DFT results

1. (0 1 0) BaNb2O3 surface [Cmcm]: DFT (r2SCAN) work function 1.97 eV
2. La9In3O2 [P-3m1]: DFT (r2SCAN) largest atomic moment 0.14 μB, magnetisation 0.00 T, size of the spin polarisation at Fermi level 0.00 %, lead of parallel spins over the best other order -24 meV per magnetic atom
3. Ra2LaBiO6 [R-3]: hybrid DFT (HSE06) calculated least direct gap 3.76 eV, calculated band gap with spin-orbit coupling 3.53 eV, calculated least direct gap with spin-orbit coupling 3.80 eV
4. PtSeS on HfSe2: HSE06 with r2SCAN's spin-orbit shift calculated lower sheet's gap 1.13 eV, calculated upper sheet's gap 2.11 eV
5. Ag2MgF4 [Cmmm]: DFT (r2SCAN) elastic constant (C11) 79.0 GPa, elastic constant (C12) 52.6 GPa, elastic constant (C13) 44.6 GPa, elastic constant (C22) 81.4 GPa, elastic constant (C23) 34.2 GPa, elastic constant (C33) 95.7 GPa
6. CaYAl [P63/mmc]: DFT (r2SCAN) field gradient Vzz (Ca) 0.32 ×10²¹ V/m², field gradient's asymmetry (Ca) 0.00, quadrupole coupling size (Ca) 0.313 MHz, highest NQR line (Ca) 0.067 MHz, field gradient Vzz (Y) -1.62 ×10²¹ V/m², field gradient's asymmetry (Y) 0.00
7. KBH4 [P42/nmc], Si on B's site: hybrid DFT (HSE06) transition level above valence band (+1/0) 5.26 eV, transition level below conduction band (+1/0) 2.14 eV, transition level above valence band (0/-1) 5.54 eV, transition level below conduction band (0/-1) 1.86 eV
8. CdAlAsSe [R3m], O_As: r2SCAN+rVV10 with HSE06 band edges zero phonon line (electron capture at charge 0) 1.09 eV, relaxation energy (electron capture at charge 0) 0.73 eV, mean phonon energy (electron capture at charge 0) 27 meV, lower bound on the Huang Rhys factor (electron capture at charge 0) 27.3, classical barrier to nonradiative capture (electron capture at charge 0) 0.05 eV
9. In5As4Sb [Imm2]: PET-OMAD-S (machine-learned potential) (remark: without LO-TO splitting) highest zone-center phonon frequency 217 cm⁻¹
10. Hf3ZnN [Cmcm]: DFT (r2SCAN) shear modulus 104 GPa, Young's modulus 256 GPa
11. NiSnBr6 [P-31c]: r2SCAN+U+rVV10 field gradient Vzz (Br) 31.5 ×10²¹ V/m², field gradient's asymmetry (Br) 0.96, quadrupole coupling size (Br) 235 MHz, highest NQR line (Br) 134 MHz
12. SmSF [P4/nmm]: BSE on r2SCAN linear dichroism of the F K edge 1.01 Mb, depth of the F K edge's first peak under the conduction band by the Bethe-Salpeter equation -2.0 eV
13. V5Mo2Rh [I4/mmm]: DFT (r2SCAN) shear modulus 95.4 GPa, Young's modulus 252 GPa, Poisson ratio 0.32, density 8.29 g/cm³, hydrostatic bulk modulus 234 GPa, universal anisotropy index 0.60
14. BaPtGe [P213], free holes: HSE06 with spin–orbit coupling Seebeck coefficient at 300 K (doping 1e+18 per cm³) 6 μV/K, Seebeck coefficient at 300 K (doping 1e+19 per cm³) 6 μV/K, Seebeck coefficient at 300 K (doping 1e+20 per cm³) 6 μV/K, Seebeck coefficient at 300 K (doping 1e+21 per cm³) 6 μV/K
15. Ga7Al5 [C2/m]: DFT (r2SCAN) permittivity at 633 nm (ε1) -64, permittivity at 633 nm (ε2) 14
16. SbBr3 [P-1], at 3 GPa: rVV10 lowest optical phonon at the zone centre (negative if imaginary) 36.20 cm⁻¹
17. Tl2Np3SnS8 [R3m]: r2SCAN+rVV10 energy above hull 149 meV/atom, cohesive energy 4.65 eV/atom, density 5.81 g/cm³, formation energy with spin-orbit coupling -1.234 eV/atom
18. Rb3SmEr2S6 [C2/m]: r2SCAN+rVV10 (remark: 4f levels left out) energy above hull 3 meV/atom, density 4.80 g/cm³
19. indium(III) phosphide, Zn_In-C_P: hybrid DFT (HSE06) (remark: shallow levels aren't counted) lowest stable charge -2 e
20. Mg3Be/a-HfSiO4 interface: r2SCAN with HSE06 band edges (remark: a learned potential made the glass; doubtful) hole barrier 5.06 eV
21. sodium strontium orthoborate [P21/c], at T = 300 K: DFT (r2SCAN) cubic forces at classical thermal displacements percent of harmonic 15, four phonon percent of heat carrying phonons scattering 16, tunnelling percent of conductivity 29
22. CaAl12O19 [P63/mmc], neutral Al vacancy, Al-rich: DFT (r2SCAN) formation energy 11.29 eV
23. Rh3Al [I4/mmm]: DFT (r2SCAN) mean Bader basin volume (Rh) 16.4 Å³, mean Bader basin volume (Al) 5.6 Å³
24. Mo2B(101)/Rb2CaH4(001) stack: r2SCAN+rVV10 (remark: this method failed a lab check: work of separation) work of separation 1.06 J/m²
25. RbUO3Cl [P21/m]: HSE12 calculated smallest direct gap 4.403 eV
26. CeTcPH [P4/nmm]: DFT (r2SCAN) mean Bader basin volume (Ce) 19.9 Å³, mean Bader basin volume (Tc) 15.6 Å³, mean Bader basin volume (P) 19.0 Å³, mean Bader basin volume (H) 8.5 Å³
27. SmVO4 [I41/amd]: r2SCAN shifted to the HSE06 gap refractive index at 589 nm (across c) 2.00, refractive index at 589 nm (along c) 2.18
28. SrLu3AlSiO9 [P21/c]: DFT (r2SCAN) formation energy -3.55 eV per atom
29. Zr4N2O5 [I4cm]: MACE-MPA-0 (machine-learned potential) volume 12.3 Å³ per atom
30. Cu3NbSe4(100)/SrHfO3(101) stack: r2SCAN+rVV10 shortest distance across 1.84 Å, interface dipole -0.539 eV
31. BaTc2O8 [C2/m]: DFT (r2SCAN) volume 16.4 Å³ per atom
32. V5MnRu4 [P4/mmm]: DFT (r2SCAN) log moment slope with log volume 3.70, hydrostatic bulk modulus 196 GPa